DFT results

monoclinic Ti<sub>2</sub>NiO<sub>5</sub> [C2/c] by r2SCAN+U → r2SCAN+U BTE phonon MFP at 50% thermal conductivity accumulation at 300 K 39.3 nm, four-phonon scattering fraction for heat-carrying modes at 300 K from the Boltzmann transport equation with r2SCAN+U 5.1 %, κ<sub>L</sub>/κ<sub>L</sub>,bulk for 50 nm grains at 300 K (r2SCAN+U) 57 %